DFT results

According to CHGNet 0.3.0+D3(BJ) (machine-learned potential), Sr3GeO [Pnma] has a unit cell volume of 510.6 Å³ and a number of formula units Z of 4.

At the HSE06 level, V2Rh2In [I4/mmm] shows a volume of the unit cell (Z = 2) of 146.0 Å³.

At the r2SCAN level, Sr$_2$Y$_2$CuAgO$_8$ [Amm2] shows a unit cell volume (Z = 2) of 368.1 Å³ and a volume per atom of 13.15 Å³.

According to r2SCAN, Mg$_4$Pt$_3$Sb$_4$ [I-42m] has a conventional cell volume (Z = 2) of 486.0 Å³.

At the PET-OMat-S (machine-learned potential) level, MnFe [P4/mmm] shows a volume of the conventional unit cell of 22.29 Å³ and a number of atoms in the cell of 2.

At the PBEsol level, rhombohedral FeF3 [R-3c] (remark: not the ground state) shows a unit cell volume (hexagonal axes, Z = 6) of 308.2 Å³.

At the PBEsol level, YSc2Al3N6 [P2/m] shows a volume of the conventional unit cell (12 atoms) of 129.3 Å³.

At the HSE06 level, α′-Ag$_3$In shows a volume of the conventional unit cell (4 atoms) of 74.64 Å³.